First-principles data

With MGGAC, we obtain for orthorhombic Co₆PtNi (space group Pmm2) a net magnetic moment μ of 1.50 μB per atom.
With r2SCAN, we obtain for MgCd2PuO6 (space group R3) a net magnetic moment μ of 0.20 μB per atom.
With r2SCAN, we obtain for monoclinic Ag₈In₃ (space group P2₁/m) a net magnetic moment μ of 0.00 μB per atom.
Calculations on U2OsC2 (space group I4/mmm) (+3.6% biaxial strain in the (001) plane, other dimensions held) with PBEsol yield a net magnetic moment μ of 0.10 μB per atom.